formula & space group & system & theory & remark & Seebeck coefficient S at T = 900 K and doping concentration 1e+18 cm⁻³ [uV/K] & Seebeck coefficient S at T = 900 K and doping concentration 1e+19 cm⁻³ [uV/K] & Seebeck coefficient S at T = 900 K and doping concentration 1e+20 cm⁻³ [uV/K] & Seebeck coefficient S at T = 900 K and doping concentration 1e+21 cm⁻³ [uV/K] \\
\hline
DyNiBi & F-43m & holes & r2SCAN + SOC & The undoped crystal's own electrons and holes change the coefficient by 10 μV/K or more up to 10¹⁸ per cm³ at 300 K, up to 10¹⁹ at 600 K and up to 10²⁰ at 900 K, and the second set's often at heavier doping and lower temperature too. Those values, of which some even have their sign reversed, hang on the gap, and on giving electrons and holes the same relaxation time. In the DFT code and without spin-orbit coupling, HSE06 gives these bands a gap of 0.31 eV & -13 & 20 & 163 & 83 \\
CuAu-ordered Ga2AsP & - & mobile holes (h⁺) & HSE06 + SOC & - & 642 & 445 & 257 & 108 \\